monoclinic Sr2Ag4Ga2SnSi [C2] by r2SCAN+D3(BJ)-ATM -> cell volume V 441.7 Å³, number of formula units Z 2, volume per atom 22.08 Å³
orthorhombic KNO2 [Imm2] by r²SCAN -> cell volume V 147.4 Å³, number of formula units Z 2
tetragonal In2SnS [I-42d] by PET-OMAD-S (machine-learned potential) -> cell volume V 488.2 Å³, number of atoms in the cell 16
orthorhombic In2O3 [Cmcm] by PBEsol -> cell volume V (Z = 4) 237.7 Å³, volume per atom 11.88 Å³
monoclinic NaLa2CsTe4 [P2/m] by r²SCAN -> cell volume V 325.2 Å³, number of formula units Z 1
orthorhombic Lu2Pd5B4 [Fmmm] by SOGGA11 -> cell volume V (Z = 4) 613.6 Å³, volume per atom 13.95 Å³
triclinic Cu2Zr2O5 [P-1] by r²SCAN -> cell volume V 266.0 Å³, number of formula units Z 2
hexagonal HfTa2 [P-6m2] by HSE06 -> cell volume V 58.23 Å³, number of atoms in the cell 3, volume per atom 19.41 Å³
trigonal Ta3NbV2C6 [P3m1] by LDA -> cell volume V 122.0 Å³, number of atoms in the cell 12
BAlPSb [P-4m2] by PBEsol -> cell volume V (Z = 2) 151.9 Å³
rock salt MgS [Fm-3m] by PBE -> cell volume V 142.9 Å³, number of atoms in the cell 8, volume per atom 17.86 Å³
tetragonal KPd2H4 [I4/mmm] by r2SCAN+rVV10 -> cell volume V 211.3 Å³, number of formula units Z 2, volume per atom 15.09 Å³
monoclinic MgReO4 [C2/m] by r²SCAN -> cell volume V (Z = 4) 256.6 Å³, volume per atom 10.69 Å³
hexagonal Ga2TeS [P6_3mc] by HSE06+D3 -> cell volume V (8 atoms) 211.4 Å³, volume per atom 26.42 Å³
orthorhombic Mg4SSe2Te [Pmm2] by PBEsol -> cell volume V 214.5 Å³, number of formula units Z 1
CaNpO2(SeO3)2 [P-1] by r²SCAN -> cell volume V (Z = 2) 366.2 Å³, volume per atom 15.26 Å³
orthorhombic TaV3Pt4 [Fmm2] by r2SCAN+D3(BJ) -> cell volume V (Z = 4) 460.9 Å³
monoclinic AlTaO4 [P2/c] by r²SCAN -> cell volume V 120.5 Å³, number of atoms in the cell 12
monoclinic Sn2Si3 [Cm] by PBEsol -> cell volume V 503.2 Å³, number of formula units Z 4
GaAl2As3 [Pmn21] by r²SCAN -> cell volume V 274.1 Å³, number of atoms in the cell 12
monoclinic Rb2GeBr3Cl2I [Cm] by PET-OMat-S (machine-learned potential) -> cell volume V (18 atoms) 647.7 Å³
orthorhombic Sc5Ni4Ge6 [Immm] by r2SCAN+rVV10 -> cell volume V 479.4 Å³, number of atoms in the cell 30
trigonal Ti2MoCN2 [P3m1] by PBEsol -> cell volume V (Z = 1) 57.78 Å³
tetragonal ZrAu [P4/mmm] by N12 -> cell volume V 38.48 Å³, number of atoms in the cell 2
monoclinic RbLiMg3O4 [Cm] by r²SCAN -> cell volume V 227.9 Å³, number of atoms in the cell 18
rhombohedral Sn2TeS3 [R-3m] by optPBE-vdW -> cell volume V (hexagonal axes) 975.0 Å³, number of atoms in the cell 36
tetragonal V4NiZn [P4/mmm] by BEEF-vdW -> cell volume V (6 atoms) 78.86 Å³, volume per atom 13.14 Å³
tetragonal ReNCl4 [I4] by r2SCAN+rVV10 -> cell volume V (Z = 2) 270.2 Å³
KSbO3 [R-3] by LDA -> cell volume V (hexagonal axes) 452.3 Å³, number of atoms in the cell 30, volume per atom 15.08 Å³
B1 LuN by WC -> cell volume V 104.6 Å³, number of atoms in the cell 8
trigonal Hg3Se2Te [P3m1] by PET-OMat-S (machine-learned potential) -> cell volume V 197.1 Å³, number of formula units Z 1
tetragonal CrNiRh2 [P4/mmm] by r²SCAN -> cell volume V 51.44 Å³, number of formula units Z 1